First-principles data

When MgAgAsS3 [Cc] is calculated with MACE-MPA-0 (machine-learned potential), the unit cell volume (24 atoms) is 553.3 Å³ and the volume per atom is 23.05 Å³. When Ti3SrBa2O9 [Pm] is calculated with GGA-PBE, the unit cell volume (15 atoms) is 196.9 Å³. We ran r²SCAN on Zn3Pd2Co [P4/mmm] and found that its unit cell volume (6 atoms) is 79.50 Å³. We ran PET-MAD-S 1.6 (machine-learned potential) on Pd [Fm-3m] and found that its unit cell volume is 59.56 Å³ and its number of atoms in the cell is 4. We ran DFT-LDA on S [P3121] (remark: doubtful: it relaxed to a cell whose proportions differ from the given one's by over 8%) and found that its unit cell volume (3 atoms) is 62.21 Å³. When Cr4CP3 [C2] is calculated with MACE-MPA-0 (machine-learned potential), the unit cell volume is 343.8 Å³ and the number of formula units Z is 4. We ran r²SCAN on TlCu4Se3 [P4/mmm] and found that its unit cell volume (8 atoms) is 155.3 Å³. We ran GGA-PBE on FeAs2CrP6 [C2/c] and found that its unit cell volume (40 atoms) is 648.4 Å³ and its volume per atom is 16.21 Å³. When Ta2K3AsS11 [Cc] is calculated with r2SCAN+rVV10, the unit cell volume (Z = 4) is 1656 Å³ and the volume per atom is 24.36 Å³. We ran MACE-MPA-0 (machine-learned potential) on Au2ZrMgSi2 [P-6m2] and found that its unit cell volume is 105.6 Å³ and its number of atoms in the cell is 6. When Au3Sn2Sb2 [C2/m] is calculated with r²SCAN, the unit cell volume (Z = 2) is 342.0 Å³. We ran r²SCAN on AlFe3Si2 [P4/mmm] and found that its unit cell volume (6 atoms) is 63.24 Å³ and its volume per atom is 10.54 Å³. We ran PET-OMat-S (machine-learned potential) on Fe4Au2Pt [Cmmm] and found that its unit cell volume (Z = 2) is 204.8 Å³ and its volume per atom is 14.63 Å³. When Sn3SrS4 [R-3m] is calculated with r²SCAN, the unit cell volume (hexagonal axes, Z = 3) is 613.9 Å³. We ran r²SCAN on In8Ag2As7Te3 [P1] and found that its unit cell volume (40 atoms) is 1188 Å³. When GaHgRhIr [F-43m] is calculated with GGA-PBEsol, the unit cell volume is 242.5 Å³, the number of atoms in the cell is 16 and the volume per atom is 15.16 Å³.